First-principles data

trirutile-type Ta₂MgO₆; PET-MAD-S 1.6 (machine-learned potential); volume of the unit cell (Z = 2) 204.6 Å³; volume per atom 11.37 Å³
AuKCs₂F₆ (P4/m); r2SCAN+rVV10; volume of the unit cell 198.2 Å³; number of formula units Z 1
TiSc₂Te₄ (Cmmm); HSE12; volume of the unit cell (Z = 2) 390.2 Å³
MnFeV2O7 (C2); DFT-PBE; volume of the unit cell 273.5 Å³; number of atoms in the cell 22; volume per atom 12.43 Å³
CdCu₂GeTeS₃ (Cm); DFT-r2SCAN; volume of the unit cell (16 atoms) 348.0 Å³; volume per atom 21.75 Å³
Ni₆TaZr (P6̄m2); DFT-r2SCAN; volume of the unit cell (8 atoms) 98.88 Å³
BeICl (Ima2); r2SCAN+rVV10; volume of the unit cell (12 atoms) 352.0 Å³
In₄AgNi (P4/mmm); HSE12s+SOC; volume of the unit cell (6 atoms) 130.6 Å³
Na₃PO₄ (R3c); DFT-r2SCAN; volume of the unit cell (hexagonal axes) 585.6 Å³; number of formula units Z 6
Sn₂Li₂KCsS₄ (Cm); DFT-PBEsol; volume of the unit cell 537.4 Å³; number of formula units Z 2; volume per atom 26.87 Å³
MgZn5S6 (P3m1); DFT (LDA); volume of the unit cell 230.4 Å³; number of formula units Z 1
TlPt₄La (P6₃mc); DFT-r2SCAN; volume of the unit cell (Z = 2) 232.9 Å³
Nd₂Ba₃F₁₂ (P6̄); DFT (LDA); volume of the unit cell (17 atoms) 268.8 Å³
GaIr₃C (Pm3̄m); SOGGA; volume of the unit cell (Z = 1) 66.01 Å³
WAu3 (Fm-3m); RPBE; volume of the unit cell 284.5 Å³; number of atoms in the cell 16
skutterudite Co₂Ge₃Te₃; DFT-r2SCAN; volume of the unit cell (hexagonal axes) 1988 Å³; number of atoms in the cell 96
VTi₃HfN₅ (Cm); MACE-MPA-0 (machine-learned potential); volume of the unit cell (20 atoms) 197.3 Å³
InCuCd₂S₄ (I4̄2m); DFT-r2SCAN; volume of the unit cell (Z = 2) 371.6 Å³
Zn₂MgSe₃ (P3m1); PBEsol+D3; volume of the unit cell 274.6 Å³; number of formula units Z 2
Al₃NAs₂ (P3m1); PBE+D2; volume of the unit cell 109.0 Å³; number of formula units Z 1
chalcopyrite GaCuS₂; optB88-vdW; volume of the unit cell 310.5 Å³; number of atoms in the cell 16; volume per atom 19.41 Å³
SnMgSrSe₄ (Fdd2); vdW-DF3-opt2; volume of the unit cell 6402 Å³; number of formula units Z 32
cubic TlBr (Pm3̄m); DFT-PBE; volume of the unit cell 66.18 Å³; number of atoms in the cell 2
Cd₂SnTe₃ (Ama2); HISS+SOC; volume of the unit cell 693.7 Å³; number of formula units Z 4
K₂SCl₄Br₂ (I4/mmm); DFT-PBEsol; volume of the unit cell 476.7 Å³; number of formula units Z 2
BeCN2 (Cmc21); DFT-r2SCAN; volume of the unit cell 120.6 Å³; number of formula units Z 4
Sn₂W₃V₃ (R32); DFT-r2SCAN; volume of the unit cell (hexagonal axes) 378.2 Å³; number of atoms in the cell 24; volume per atom 15.76 Å³
TiNa₂TeO₆ (R3); DFT-r2SCAN; volume of the unit cell (hexagonal axes) 370.8 Å³; number of formula units Z 3
NaMgHfH5 (R3m); DFT-r2SCAN; volume of the unit cell (hexagonal axes) 242.6 Å³; number of atoms in the cell 24
CdHgSSe (P3m1); Stillinger-Weber (force field); volume of the unit cell (4 atoms) 105.7 Å³; volume per atom 26.43 Å³
LiMg2InTe4 (Pc); r2SCAN+rVV10; volume of the unit cell (Z = 2) 529.1 Å³; volume per atom 33.07 Å³
GaPS₂TeSe (P1); DFT-PBEsol; volume of the unit cell 152.5 Å³; number of atoms in the cell 6